DFT results

formula; space group; system; functional; remark; result
C16H20MnN6O8; P-1; -; r2SCAN+rVV10; -; "electron mass (at 9° from [1−10]) 1.9 m_e; electron mass (at 13° from [110]) 3.0 m_e; electron mass (at 16° from the normal to the ab plane) 8.8 m_e"
Ba3Sr2Au4Zn2; P-3m1; -; r2SCAN+rVV10; -; "shear modulus 9.2 GPa; Young's modulus 25.2 GPa; Poisson ratio 0.36; density 6.98 g/cm³; hydrostatic bulk modulus 29.1 GPa; universal anisotropy index 0.78"
La7Sc; Fm-3m; -; r2SCAN; -; energy of formation 0.03 eV per atom
Ba2GaGeN; P21/m; vacancy on the Ga sublattice (VGa), Δμ at the growth limit of lowest defect ΔHf; r2SCAN+rVV10 with HSE06 band edges; further charges may be stable; "formation energy with Fermi level at valence band top (charge +3) 0.85 eV; formation energy with Fermi level at valence band top (charge +2) 0.95 eV; formation energy with Fermi level at valence band top (charge +1) 1.25 eV; formation energy with Fermi level at valence band top (charge -1) 2.32 eV"
HfMn2; P63/mmc; (10-10) surface, 12.6 Å film; PBEsol; -; work function 3.80 eV
Sm2Pd2Cd; P4/mbm; -; r2SCAN; -; "width of hyperbolic range 0.00 eV; mean interband ε2 from 800 to 2500 nm 41"
MnPt7; Fm-3m; (110)-oriented surface, terminated by MnPt3 over 4 Pt; r2SCAN; -; work function 4.84 eV
diamond (C); -; substitutional Cu dopant (CuC); r2SCAN with HSE06 band edges; -; "relaxation energy (electron capture at charge 0) 0.17 eV; mean phonon energy (electron capture at charge 0) 106 meV; lower bound on the Huang Rhys factor (electron capture at charge 0) 1.6"